First-principles data

With r2SCAN+rVV10, we obtain for magnesium tetrafluoroborate (space group C2/m) a hole mass (at 2° from the normal to the bc plane) of 10 m_e, a hole mass (along b) of 14 m_e and a hole mass (at 2° from c) of 29 m_e.
Calculations on Cd3NaRbS4 (space group Cm) with r2SCAN+rVV10 yield a hole mass (along b) of 0.58 m_e and a hole mass (at 3° from a) of 31 m_e.